First-principles data

| Formula | Symmetry | Functional | Result |
|---|---|---|---|
| GdO₈PrV₂ | No. 119 | r²SCAN | volume of the conventional unit cell 343.2 Å³; number of formula units Z 2 |
| PbY2O2 | I4/mmm | r²SCAN+rVV10 | volume of the conventional unit cell 203.5 Å³; number of formula units Z 2 |
| Al₂Tc | No. 139 | r²SCAN | volume of the conventional unit cell 85.74 Å³; number of atoms in the cell 6; volume per atom 14.29 Å³ |
| NbO₈TaY₂ | No. 3 | GGA-PBE | volume of the conventional unit cell 150.2 Å³; number of formula units Z 1 |
| SC16 AsGa | No. 205 | DFT-LDA | volume of the conventional unit cell 327.1 Å³; number of formula units Z 8 |
| BaSrTa2O6 | Amm2 | GGA-PBE | volume of the conventional unit cell 273.4 Å³; number of formula units Z 2 |
| H₆NaOsY | No. 216 | r²SCAN | volume of the conventional unit cell 347.4 Å³; number of formula units Z 4; volume per atom 9.650 Å³ |
| MnNi₂ | No. 71 | r²SCAN | volume of the conventional unit cell 68.28 Å³; number of atoms in the cell 6 |
| Al₂NP | No. 31 | PET-MAD-S 1.6 (machine-learned potential) | volume of the conventional unit cell 117.2 Å³; number of formula units Z 2 |
| AgPt₂Zn | No. 123 | GGA-PBE | volume of the conventional unit cell (4 atoms) 62.66 Å³; volume per atom 15.66 Å³ |
| AgAu₆Li | No. 65 | HSE03+SOC | volume of the conventional unit cell 271.2 Å³; number of formula units Z 2; volume per atom 16.95 Å³ |
| Br₅RbSn₂ | No. 140 | r²SCAN+rVV10 | volume of the conventional unit cell 1020 Å³; number of atoms in the cell 32 |